First-principles data

[PBEsol] Si4C3Ge in Pmc21: formation energy = 0.04 eV per atom
[r2SCAN] ScHfCoZn in P4mm: formation energy = -0.35 eV per atom
[r2SCAN] Ba6IrPdAg2 in R3: formation energy = -0.25 eV per atom
[r2SCAN] Pd4Cu2Au3 in C2/m: formation energy = -0.09 eV per atom
[r2SCAN] Sc2TiAl9 in P4/mmm: formation energy = -0.46 eV per atom
[HSE06+D3] HfSnS3 in P21/m: formation energy = -1.24 eV per atom
[HSE06+D3] Hg3Ga2Sn6I14Br2Cl8 in P-1: formation energy = -0.70 eV per atom
[r2SCAN] TaNb5C6 in P-6: formation energy = -0.21 eV per atom